| Crystal | Symmetry | Functional | Result |
|---|---|---|---|
| Al3NP2 | P3m1 | PET-OMat-S+D3(BJ) (machine-learned potential) | unit cell volume (6 atoms) 100.1 Å³; volume per atom 16.68 Å³ |
| K3Rb3H4Br2 | C2 | HSE06 | unit cell volume 741.7 Å³; number of atoms in the cell 24 |
| Co4InSn4Pb3 | Amm2 | SevenNet-l3i5 (machine-learned potential) | unit cell volume (24 atoms) 478.7 Å³ |
| Hf2 Se4 Ti1 | C2/m | r2SCAN | unit cell volume (Z = 2) 301.8 Å³ |
| Ac1 Ca1 Mo2 O8 | I$\bar{4}$ | r²SCAN+U | unit cell volume 339.4 Å³; number of formula units Z 2; volume per atom 14.14 Å³ |
| Au2Cu2SnSb | I4mm | SevenNet-l3i5 (machine-learned potential) | unit cell volume 227.8 Å³; number of formula units Z 2 |
| BeZnSTe | R3m | PET-OMat-S (machine-learned potential) | unit cell volume (hexagonal axes, 12 atoms) 260.4 Å³; volume per atom 21.70 Å³ |
| Sn2PbTe3 | P-3m1 | PET-MAD-S 1.6 (machine-learned potential) | unit cell volume 200.8 Å³; number of atoms in the cell 6 |